Crystal	Space group	Case	Method	Remark	Seebeck coefficient α for a doping density of 1e+18/cm³ at 300 K [uV/K]	Seebeck coefficient α for a doping density of 1e+19/cm³ at 300 K [uV/K]	Seebeck coefficient α for a doping density of 1e+20/cm³ at 300 K [uV/K]	Seebeck coefficient α for a doping density of 1e+21/cm³ at 300 K [uV/K]
Cu2SnSe2S	Cmc21	hole-type charge carriers	r2SCAN + SOC	The undoped crystal's own electrons and holes change the coefficient by 10 μV/K or more up to 10¹⁹ per cm³ at 300 K, up to 10²⁰ at 600 K and up to 10²⁰ at 900 K, and the second set's often at heavier doping and lower temperature too. Those values, of which some even have their sign reversed, hang on the gap, and on giving electrons and holes the same relaxation time. r2SCAN usually makes a gap too narrow. HSE06 gives these bands a gap of 0.43 eV	-67	79	171	77